Crystal & Symmetry & Case & Functional & Result \\
\hline
Cu₃AsTe₄ & I4̄2m, no. 121 & (112)-oriented surface, slab: large & the study of adsorption in BEEF-vdW (on RPBE's structures) & BEEF-vdW error estimate for E_ads(H) 0.07 eV; standard deviation σ_BEEF of the binding energy of adsorbed CO 0.12 eV; BEEF-vdW ensemble uncertainty in the adsorption energy difference between H and CO 0.14 eV \\
Hf₃Si₂ & P4/mbm, no. 127 & (211)-oriented surface & the study of adsorption in BEEF-vdW (on RPBE's structures) & BEEF-vdW error estimate for E_ads(H) 0.06 eV \\
ScPtGe & Pnma, no. 62 & (101)-oriented surface & the study of adsorption in BEEF-vdW (on RPBE's structures) & BEEF-vdW error estimate for E_ads(H) 0.23 eV; BEEF-vdW error estimate for E_ads(S) 0.29 eV; BEEF-vdW ensemble standard deviation of E_ads(H) − E_ads(S) 0.16 eV \\